{"compound": "hexagonal NaNi2InTe2", "space_group": "P63/mmc, hexagonal", "method": "DFT (r2SCAN)", "unit-cell volume [Å³]": 259.1, "number of formula units Z": 2, "volume per atom [Å³]": 21.59}
{"compound": "orthorhombic ZrTi2Pt2NiGe3", "space_group": "Imm2, orthorhombic", "method": "PET-OMat-S+D3(BJ) (machine-learned potential)", "conventional cell volume (Z = 2) [Å³]": 307.7}
{"compound": "hexagonal ZrMo2C", "space_group": "P63/mmc, hexagonal", "method": "DFT (PBEsol)", "volume of the unit cell [Å³]": 117.7, "number of atoms in the cell": 8}
{"compound": "monoclinic RbSc5Se8", "space_group": "C2/m, monoclinic", "method": "r2SCAN+rVV10", "conventional cell volume (Z = 2) [Å³]": 710.1, "volume per atom [Å³]": 25.36}
{"compound": "hexagonal Ta5Al3C", "space_group": "P63/mcm, hexagonal", "method": "DFT (r2SCAN)", "cell volume V [Å³]": 277.4, "number of atoms in the cell": 18}
{"compound": "cubic NdMgCu4", "space_group": "F-43m, cubic", "method": "DFT (r2SCAN)", "unit cell volume (24 atoms) [Å³]": 383.8, "volume per atom [Å³]": 15.99}
{"compound": "trigonal BiTe (bismuth monotelluride)", "space_group": "P-3m1, trigonal", "method": "PET-OMAD-S+D3(BJ) (machine-learned potential)", "unit-cell volume (Z = 6) [Å³]": 379.7, "volume per atom [Å³]": 31.64}
{"compound": "monoclinic In2Al2PSb2As", "space_group": "C2, monoclinic", "method": "hybrid DFT (HSE06)", "unit cell volume [Å³]": 445.0, "number of formula units Z": 2}
{"compound": "CaAl4O7", "space_group": "C2/c", "method": "PBE0", "volume of the unit cell [Å³]": 596.8, "number of formula units Z": 4}
{"compound": "NaCuF3", "space_group": "Pnma", "method": "DFT (PBEsol)", "remark": "doubtful: it relaxed to a cell whose proportions differ from the given one's by over 8%", "volume of the conventional unit cell (Z = 4) [Å³]": 229.6, "volume per atom [Å³]": 11.48}
{"compound": "NaSc(SO4)2", "space_group": "C2/m", "method": "r2SCAN+rVV10", "volume of the unit cell [Å³]": 303.8, "number of atoms in the cell": 24}
{"compound": "TaMo3S4Se2Te2", "space_group": "P3m1", "method": "r2SCAN+D3(BJ)", "volume of the conventional unit cell [Å³]": 246.5, "number of atoms in the cell": 12}
{"compound": "rhombohedral LiScZr2O6", "space_group": "R3, rhombohedral", "method": "DFT (PBEsol)", "volume of the conventional unit cell (hexagonal axes) [Å³]": 355.1, "number of formula units Z": 3}
{"compound": "MgNi2", "space_group": "Pnma", "method": "DFT (r2SCAN)", "conventional cell volume [Å³]": 147.9, "number of formula units Z": 4}
{"compound": "rhombohedral TaSi4C4Sn", "space_group": "R3m, rhombohedral", "method": "rev-vdW-DF2", "volume of the unit cell (hexagonal axes, Z = 3) [Å³]": 383.7}
{"compound": "monoclinic Cu2HgSiSTe2Se", "space_group": "Cm, monoclinic", "method": "PET-OMat-S (machine-learned potential)", "volume of the unit cell (Z = 2) [Å³]": 401.1, "volume per atom [Å³]": 25.07}